[r²SCAN] MgHf₄Rh₅ (P4/mmm, #123): colour CIELAB (L*) = 70, colour CIELAB (a*) = 6, colour CIELAB (b*) = 8, colour CIELAB (C*) = 10
[r²SCAN] Sc₂HfNi₄Ge₂Si₂ (Immm, #71): colour CIELAB (L*) = 75, colour CIELAB (a*) = -3, colour CIELAB (b*) = 2, colour CIELAB (C*) = 4
[r²SCAN] Mg₃Au₄Zn₄ (Immm, #71): colour CIELAB (L*) = 91, colour CIELAB (a*) = 2, colour CIELAB (b*) = 1, colour CIELAB (C*) = 2
[r²SCAN] BaAg₂In₆ (P4/mmm, #123): colour CIELAB (L*) = 89, colour CIELAB (a*) = 0.00, colour CIELAB (b*) = -1, colour CIELAB (C*) = 1
[r²SCAN] Co3GaAl2 (P4/mmm): colour CIELAB (L*) = 77, colour CIELAB (a*) = -1, colour CIELAB (b*) = 10, colour CIELAB (C*) = 10
[r2SCAN+rVV10] Mg₃In₄Bi₅ (C2/m, #12): colour CIELAB (L*) = 85, colour CIELAB (a*) = -1, colour CIELAB (b*) = -1, colour CIELAB (C*) = 1
[r²SCAN] CuAu₅Bi₄ (I4, #79): colour CIELAB (L*) = 88, colour CIELAB (a*) = 0.00, colour CIELAB (b*) = 5, colour CIELAB (C*) = 6
[r²SCAN] Ta₅NiRu₆ (Immm, #71): colour CIELAB (L*) = 79, colour CIELAB (a*) = 1, colour CIELAB (b*) = -2, colour CIELAB (C*) = 3
[r²SCAN] ZrTcSb (I4/mmm): colour CIELAB (L*) = 73, colour CIELAB (a*) = 3, colour CIELAB (b*) = -2, colour CIELAB (C*) = 3
[r²SCAN] GaNbS₂ (P6̄m2, #187): colour CIELAB (L*) = 68, colour CIELAB (a*) = -6, colour CIELAB (b*) = -4, colour CIELAB (C*) = 7
[r²SCAN] ThNbC2 (Pnma): colour CIELAB (L*) = 72, colour CIELAB (a*) = 0.00, colour CIELAB (b*) = 1, colour CIELAB (C*) = 1
[r2SCAN+rVV10] Ca₆PtP₂ (P6̄2m, #189): colour CIELAB (L*) = 63, colour CIELAB (a*) = 5, colour CIELAB (b*) = 6, colour CIELAB (C*) = 8
[r²SCAN] NaZn₄Sb₃ (P6₃/mmc, #194): colour CIELAB (L*) = 72, colour CIELAB (a*) = -2, colour CIELAB (b*) = -5, colour CIELAB (C*) = 6
[r2SCAN+rVV10] Tl₂Sn₃Se₆ (C2/m, #12): colour CIELAB (L*) = 65, colour CIELAB (a*) = -2, colour CIELAB (b*) = -4, colour CIELAB (C*) = 4
[r²SCAN] Sc₃Cu₂Ga (P3̄m1, #164): colour CIELAB (L*) = 72, colour CIELAB (a*) = 1, colour CIELAB (b*) = 5, colour CIELAB (C*) = 5
[r2SCAN+rVV10] Bi₃SbAs₄ (Pm3̄m, #221): colour CIELAB (L*) = 97, colour CIELAB (a*) = 0.00, colour CIELAB (b*) = 0.00, colour CIELAB (C*) = 0.00
[r²SCAN] MgAu₂Zn₂Ga₂ (C2/m, #12): colour CIELAB (L*) = 84, colour CIELAB (a*) = -1, colour CIELAB (b*) = -8, colour CIELAB (C*) = 8
[r2SCAN+rVV10] ZrTe₂ (P6₃mc, #186): colour CIELAB (L*) = 63, colour CIELAB (a*) = 17, colour CIELAB (b*) = 11, colour CIELAB (C*) = 20
[r²SCAN] NaZn₅ (P6/mmm, #191): colour CIELAB (L*) = 86, colour CIELAB (a*) = 0.00, colour CIELAB (b*) = 1, colour CIELAB (C*) = 1
[r²SCAN] MgHf₂Cu₆ (P6/mmm, #191): colour CIELAB (L*) = 81, colour CIELAB (a*) = 7, colour CIELAB (b*) = 8, colour CIELAB (C*) = 11
[r2SCAN+rVV10] ZnAlSn2As4 (I-42m): colour CIELAB (L*) = 64, colour CIELAB (a*) = -5, colour CIELAB (b*) = -5, colour CIELAB (C*) = 7
[r²SCAN] CaScAl (P6₃/mmc, #194): colour CIELAB (L*) = 80, colour CIELAB (a*) = -4, colour CIELAB (b*) = 15, colour CIELAB (C*) = 15
[r²SCAN] KAuIn₃ (I4mm, #107): colour CIELAB (L*) = 82, colour CIELAB (a*) = 3, colour CIELAB (b*) = 3, colour CIELAB (C*) = 4
[r²SCAN] IrP₄ (P2₁/c, #14): colour CIELAB (L*) = 64, colour CIELAB (a*) = 3, colour CIELAB (b*) = -6, colour CIELAB (C*) = 7
[r²SCAN] Ag₂Au₅Ga (Pbam, #55): colour CIELAB (L*) = 89, colour CIELAB (a*) = 0.00, colour CIELAB (b*) = 11, colour CIELAB (C*) = 11
[r²SCAN] Zr2BS (P63/mmc): colour CIELAB (L*) = 69, colour CIELAB (a*) = 5, colour CIELAB (b*) = 4, colour CIELAB (C*) = 6
[r²SCAN] YNi₄Pt (Cmmm, #65): colour CIELAB (L*) = 82, colour CIELAB (a*) = 1, colour CIELAB (b*) = 2, colour CIELAB (C*) = 2
[r²SCAN] Ba4Cu3Zn (Pmm2): colour CIELAB (L*) = 81, colour CIELAB (a*) = -2, colour CIELAB (b*) = 13, colour CIELAB (C*) = 13
[r²SCAN] YScAg (I4mm, #107): colour CIELAB (L*) = 79, colour CIELAB (a*) = -4, colour CIELAB (b*) = 1, colour CIELAB (C*) = 4
[r²SCAN] Rh₂SnP (Pmmn, #59): colour CIELAB (L*) = 78, colour CIELAB (a*) = -2, colour CIELAB (b*) = 6, colour CIELAB (C*) = 7
[r²SCAN] Lu2Ir2O7 (Fd-3m): colour CIELAB (L*) = 45, colour CIELAB (a*) = -2, colour CIELAB (b*) = -8, colour CIELAB (C*) = 9
[r²SCAN] Mn₂IrSi (I4̄m2, #119): colour CIELAB (L*) = 78, colour CIELAB (a*) = -2, colour CIELAB (b*) = 1, colour CIELAB (C*) = 2